Computed values

| Formula | Space group | Case | Functional | Remark | ΔH_f [eV per atom] |
|---|---|---|---|---|---|
| Bi3InS6 | R-3m | R-3m order with 17% unlike pairs | PBEsol+D3(BJ) | doubtful: it includes the strain energy of another functional's geometry | -0.6 |
| MnCoPd2Ni8 | I4mm | - | MACE-MPA-0 (machine-learned potential) | - | 0.0 |
| CsTlPb2Cl6 | #38 | - | r2SCAN+rVV10 | - | -1.6 |
| SrMgH4 | #36 | - | r²SCAN | - | -0.5 |
| TiNbPd2 | #123 | - | RPA@r2SCAN | - | -0.4 |
| LaYTe2 | #160 | - | r2SCAN+rVV10 | - | -1.7 |
| FrKI2 | #166 | - | PET-MAD-S 1.6 (machine-learned potential) | - | -1.8 |
| VFeO3 | #161 | - | HSE | - | -2.2 |